[r2SCAN + SOC] RhTaO4 (space group I41md), holes (remark: The undoped crystal's own electrons and holes change the coefficient by 10 μV/K or more up to 10¹⁸ per cm³ at 900 K, and the second set's often at heavier doping and lower temperature too. Those values hang on the gap, and on giving electrons and holes the same relaxation time. r2SCAN usually makes a gap too narrow. HSE06 gives these bands a gap of 2.72 eV): absolute Seebeck coefficient S(T = 900 K) at doping level N = 1e+18 cm⁻³ = 706 uV/K, absolute Seebeck coefficient S(T = 900 K) at doping level N = 1e+19 cm⁻³ = 560 uV/K, absolute Seebeck coefficient S(T = 900 K) at doping level N = 1e+20 cm⁻³ = 364 uV/K, absolute Seebeck coefficient S(T = 900 K) at doping level N = 1e+21 cm⁻³ = 177 uV/K
[r2SCAN + SOC] Cu2HgGeTe3S (space group Cm, No. 8), free holes (remark: The undoped crystal's own electrons and holes change the coefficient by 10 μV/K or more up to 10²⁰ per cm³ at 300 K, up to 10²⁰ at 600 K and up to 10²⁰ at 900 K, and the second set's often at heavier doping and lower temperature too. Those values, of which some even have their sign reversed, hang on the overlap, and on giving electrons and holes the same relaxation time. r2SCAN can close a real gap. HSE06 gives these bands a gap of 0.27 eV): absolute Seebeck coefficient S(T = 900 K) at doping level N = 1e+18 cm⁻³ = -21 uV/K, absolute Seebeck coefficient S(T = 900 K) at doping level N = 1e+19 cm⁻³ = -11 uV/K, absolute Seebeck coefficient S(T = 900 K) at doping level N = 1e+20 cm⁻³ = 72 uV/K, absolute Seebeck coefficient S(T = 900 K) at doping level N = 1e+21 cm⁻³ = 116 uV/K
[HSE06 + SOC] CaMg2WN4 (space group Pmn21, No. 31), CB electrons: absolute Seebeck coefficient S(T = 900 K) at doping level N = 1e+18 cm⁻³ = -690 uV/K, absolute Seebeck coefficient S(T = 900 K) at doping level N = 1e+19 cm⁻³ = -492 uV/K, absolute Seebeck coefficient S(T = 900 K) at doping level N = 1e+20 cm⁻³ = -300 uV/K, absolute Seebeck coefficient S(T = 900 K) at doping level N = 1e+21 cm⁻³ = -147 uV/K
[HSE06 + SOC] orthorhombic SiP2 (space group Pbam, No. 55), free holes: absolute Seebeck coefficient S(T = 900 K) at doping level N = 1e+18 cm⁻³ = 692 uV/K, absolute Seebeck coefficient S(T = 900 K) at doping level N = 1e+19 cm⁻³ = 494 uV/K, absolute Seebeck coefficient S(T = 900 K) at doping level N = 1e+20 cm⁻³ = 298 uV/K, absolute Seebeck coefficient S(T = 900 K) at doping level N = 1e+21 cm⁻³ = 121 uV/K
[r2SCAN + SOC] Cd2OSe (space group I-42d, No. 122), CB electrons (remark: The undoped crystal's own electrons and holes change the coefficient by 10 μV/K or more up to 10¹⁸ per cm³ at 600 K and up to 10¹⁹ at 900 K, and the second set's often at heavier doping and lower temperature too. Those values hang on the gap, and on giving electrons and holes the same relaxation time. r2SCAN usually makes a gap too narrow. HSE06 gives these bands a gap of 0.81 eV): absolute Seebeck coefficient S(T = 900 K) at doping level N = 1e+18 cm⁻³ = -148 uV/K, absolute Seebeck coefficient S(T = 900 K) at doping level N = 1e+19 cm⁻³ = -134 uV/K
[r2SCAN + SOC] SrZr4(AsO4)6 (space group R-3, No. 148), CB electrons: absolute Seebeck coefficient S(T = 900 K) at doping level N = 1e+18 cm⁻³ = -772 uV/K, absolute Seebeck coefficient S(T = 900 K) at doping level N = 1e+19 cm⁻³ = -573 uV/K, absolute Seebeck coefficient S(T = 900 K) at doping level N = 1e+20 cm⁻³ = -375 uV/K, absolute Seebeck coefficient S(T = 900 K) at doping level N = 1e+21 cm⁻³ = -179 uV/K
[r2SCAN + SOC] LaRh3Si2 (space group P6/mmm, No. 191), free holes (remark: The undoped crystal's own electrons and holes change the coefficient by 10 μV/K or more up to 10²¹ per cm³ at 300 K, up to 10²¹ at 600 K and up to 10²¹ at 900 K, and the second set's often at heavier doping and lower temperature too. Those values, of which some even have their sign reversed, hang on the overlap, and on giving electrons and holes the same relaxation time): absolute Seebeck coefficient S(T = 900 K) at doping level N = 1e+18 cm⁻³ = -2 uV/K, absolute Seebeck coefficient S(T = 900 K) at doping level N = 1e+19 cm⁻³ = -2 uV/K, absolute Seebeck coefficient S(T = 900 K) at doping level N = 1e+20 cm⁻³ = -2 uV/K, absolute Seebeck coefficient S(T = 900 K) at doping level N = 1e+21 cm⁻³ = -1 uV/K
[r2SCAN + SOC] calcite-type ScBO3, CB electrons: absolute Seebeck coefficient S(T = 900 K) at doping level N = 1e+18 cm⁻³ = -792 uV/K, absolute Seebeck coefficient S(T = 900 K) at doping level N = 1e+19 cm⁻³ = -593 uV/K, absolute Seebeck coefficient S(T = 900 K) at doping level N = 1e+20 cm⁻³ = -396 uV/K, absolute Seebeck coefficient S(T = 900 K) at doping level N = 1e+21 cm⁻³ = -206 uV/K
[HSE06 + SOC] WS2 (space group P-6m2, No. 187), free holes: absolute Seebeck coefficient S(T = 900 K) at doping level N = 1e+18 cm⁻³ = 590 uV/K, absolute Seebeck coefficient S(T = 900 K) at doping level N = 1e+19 cm⁻³ = 393 uV/K, absolute Seebeck coefficient S(T = 900 K) at doping level N = 1e+20 cm⁻³ = 211 uV/K, absolute Seebeck coefficient S(T = 900 K) at doping level N = 1e+21 cm⁻³ = 92 uV/K
[r2SCAN + SOC] Ti2FePtSb2 (space group I-42d, No. 122), free holes (remark: The undoped crystal's own electrons and holes change the coefficient by 10 μV/K or more up to 10¹⁹ per cm³ at 900 K, and the second set's often at heavier doping and lower temperature too. Those values hang on the gap, and on giving electrons and holes the same relaxation time. HSE06 gives these bands a gap of 1.55 eV): absolute Seebeck coefficient S(T = 900 K) at doping level N = 1e+18 cm⁻³ = 197 uV/K, absolute Seebeck coefficient S(T = 900 K) at doping level N = 1e+19 cm⁻³ = 602 uV/K, absolute Seebeck coefficient S(T = 900 K) at doping level N = 1e+20 cm⁻³ = 443 uV/K, absolute Seebeck coefficient S(T = 900 K) at doping level N = 1e+21 cm⁻³ = 250 uV/K
[HSE06 + SOC] PtSnS4 (space group C2/m), holes: absolute Seebeck coefficient S(T = 900 K) at doping level N = 1e+18 cm⁻³ = 676 uV/K, absolute Seebeck coefficient S(T = 900 K) at doping level N = 1e+19 cm⁻³ = 478 uV/K, absolute Seebeck coefficient S(T = 900 K) at doping level N = 1e+20 cm⁻³ = 284 uV/K, absolute Seebeck coefficient S(T = 900 K) at doping level N = 1e+21 cm⁻³ = 116 uV/K
[r2SCAN + SOC] Hf2CuGe4 (space group Cmcm, No. 63), CB electrons (remark: The undoped crystal's own electrons and holes change the coefficient by 10 μV/K or more up to 10²⁰ per cm³ at 300 K, up to 10²¹ at 600 K and up to 10²¹ at 900 K, and the second set's often at heavier doping and lower temperature too. Those values, of which some even have their sign reversed, hang on the overlap, and on giving electrons and holes the same relaxation time): absolute Seebeck coefficient S(T = 900 K) at doping level N = 1e+19 cm⁻³ = 11 uV/K, absolute Seebeck coefficient S(T = 900 K) at doping level N = 1e+20 cm⁻³ = 11 uV/K, absolute Seebeck coefficient S(T = 900 K) at doping level N = 1e+21 cm⁻³ = 13 uV/K